PdCu14Zn (space group Amm2) by r2SCAN → Drude plasma frequency 6.23 eV, √⟨v_F²⟩ 7.80 ×10⁵ m/s, product of resistivity and mean free path 10.8 ×10⁻¹⁶ Ω m², smallest principal plasma frequency 5.58 eV, largest principal value of ω<sub>p</sub> 6.87 eV, resistivity–mean free path product along the best axis 9.20 ×10⁻¹⁶ Ω m²
TaAsO4 (space group Pnna) by r2SCAN → As quadrupolar coupling constant C<sub>Q</sub> (absolute value) 203 MHz, highest As NQR frequency 111 MHz
CaCd<sub>15</sub>Se<sub>16</sub> (space group Im-3m, no. 229) by B3LYP → atomic volume 24.4 Å³ per atom
TiO<sub>2</sub>-II (space group Pbcn, no. 60), Cr<sub>Ti</sub> defect by r2SCAN with HSE06 band edges → full width at half maximum of the emission band at 300 K for electron capture at charge 0 0.62 eV
Im-3m Ta(110) on Pnma CaTiO3(010), fit 4 by r2SCAN+rVV10 → shortest nearest-neighbour distance across the interface 2.06 angstrom, interface dipole (ID) 0.921 eV
LaFe<sub>3</sub>Ga<sub>2</sub> (space group P6/mmm, no. 191) by r2SCAN → average Bader volume per La atom 21.3 Å^3, average Bader volume per Fe atom 14.7 Å^3, average Bader volume per Ga atom 16.9 Å^3
Na<sub>2</sub>Zn<sub>2</sub>O<sub>3</sub> (space group P4<sub>3</sub>2<sub>1</sub>2, no. 96) by r2SCAN + SOC → magnitude of the valence-band spin splitting 5 meV, spin-splitting parameter α of the valence band 0.13 eV Å, CB spin splitting 0.00 meV
AgErS2 (space group R-3m) by r2SCAN → atomic volume 21.0 Å³ per atom
Y2CuAuSn2 (space group Pm) by r2SCAN → avg. Bader charge (Y) 1.71 e, avg. Bader charge (Cu) -0.85 e, avg. Bader charge (Au) -1.55 e, avg. Bader charge (Sn) -0.51 e
In<sub>2</sub>Ga<sub>2</sub>AsSb<sub>3</sub> (space group Amm2, no. 38), Sn<sub>Ga</sub> defect (next to 4 Sb), Sn doping level: 25% by SOGGA → theoretical energy gap between occupied and unoccupied states 0.000 eV
SrHgSn (space group P63mc), 119Sn Mössbauer spectrum by r2SCAN → Sn Mössbauer isomer shift with respect to CaSnO<sub>3</sub> or SnO<sub>2</sub> 2.03 mm/s, quadrupole splitting ΔE<sub>Q</sub> of Sn 0.24 mm/s, EFG V<sub>zz</sub> (Sn) -2.93 ×10²¹ V/m², η<sub>Q</sub>(Sn) 0.00
SrPd<sub>4</sub>In (space group F-43m, no. 216) by r2SCAN → density 9.234 g/cm3, average nearest-neighbour interatomic distance 2.858 angstrom, lattice constant a 7.673 angstrom, ⟨d⟩ from the Pd site to its 6 NNs 2.713 angstrom
I-42d MgGeP2(001) on F-43m CuBr(100) by r2SCAN+rVV10 with HSE06 band edges (remark: not checked against measurements) → valence band offset ΔE<sub>v</sub> (positive if lower in CuBr) -0.53 eV, conduction band offset ΔE<sub>c</sub> (positive if lower in CuBr) -0.63 eV
CuMg<sub>2</sub>GaS<sub>4</sub> (space group I-42m, no. 121), N<sub>S</sub> defect by r2SCAN with HSE06 band edges (remark: further charges may be stable) → zero-phonon line for electron capture in charge state 0 1.92 eV, lattice relaxation energy for electron capture by the 0 charge state 0.30 eV, mean phonon energy ħω for electron capture at q = 0 50 meV, lower bound on the Huang–Rhys factor S for electron capture in charge state 0 5.9, classical NMP barrier (e⁻ capture, initial charge state 0) 2.21 eV, free-to-bound emission peak (radiative electron capture, initial q = 0) 1.62 eV
MgIr<sub>2</sub>Zn<sub>3</sub> (space group Cmmm, no. 65) by r2SCAN → ε<sub>2</sub> at 0.5 eV excluding the intraband (Drude) term 9.8, ε<sub>2</sub> at 0.75 eV excluding the intraband (Drude) term 22, ε<sub>2</sub> at 1 eV excluding the intraband (Drude) term 21, ε<sub>2</sub> at 1.25 eV excluding the intraband (Drude) term 27, ε<sub>2</sub> at 1.5 eV excluding the intraband (Drude) term 21, ε<sub>2</sub> at 2 eV excluding the intraband (Drude) term 16
BaSnV<sub>2</sub>O<sub>8</sub> (space group C2/m, no. 12), CB electrons by r2SCAN + SOC → Seebeck coefficient S at T = 600 K and doping concentration 1e+18 cm⁻³ -772 μV/K, Seebeck coefficient S at T = 600 K and doping concentration 1e+19 cm⁻³ -573 μV/K, Seebeck coefficient S at T = 600 K and doping concentration 1e+20 cm⁻³ -374 μV/K, Seebeck coefficient S at T = 600 K and doping concentration 1e+21 cm⁻³ -174 μV/K
RbAmGeS<sub>4</sub> (space group P2<sub>1</sub>, no. 4) by r2SCAN+rVV10 → electron occupation of the 4p subshell per rubidium atom 6.0, occupied Rb 4p band center relative to the valence band maximum -10.48 eV, electron occupation of the 6d subshell per americium atom 1.9, electron occupation of the 5f subshell per americium atom 6.3, occupied Am 5f band center relative to the valence band maximum -0.80 eV, electron occupation of the 4s subshell per germanium atom 1.1
C40 TiSi2 (space group P6222) by WC → near-Fermi-level density of states (DOS, window half-width ≈ 0.2 eV) 0.399 states/eV per atom
MnTi3Te6 (space group R-3) by r2SCAN → net magnetization 0.29 μB/atom
C<sub>18</sub>H<sub>13</sub>Cl<sub>2</sub>NO<sub>3</sub> (space group P-1, no. 2) by r2SCAN+rVV10 → electron density-of-states effective mass 5.2 m0, conduction-band effective DOS at 300 K 3e+20 cm^-3, energy of the next conduction band above the lowest one 0.05 eV, m<sub>h</sub>* 18 m0, valence band DOS mass 10 m0, N<sub>V</sub> (300 K) 8.4e+20 cm^-3
CaIn<sub>3</sub> (space group I4/mmm, no. 139) by r2SCAN → ε<sub>2</sub> at 3 eV excluding the intraband (Drude) term 7.6, ε<sub>2</sub> at 5 eV excluding the intraband (Drude) term 3.0
La<sub>4</sub>CSe<sub>2</sub>S (space group P2/m, no. 10) by r2SCAN+rVV10 → C<sub>46</sub> 23.2 GPa
MgCd3Te4 (space group Amm2), Al on Mg's site, in the growth that favours it most by r2SCAN+rVV10 with HSE06 band edges → defect formation energy of the +1 charge state for E<sub>F</sub> at the valence band edge -1.00 eV, defect formation energy of the 0 charge state for E<sub>F</sub> at the valence band edge 0.89 eV, defect formation energy of the -1 charge state for E<sub>F</sub> at the valence band edge 3.46 eV
Sr<sub>2</sub>PdPtH<sub>8</sub> (space group C2/m, no. 12) by MS1 → formation energy -0.51 eV atom⁻¹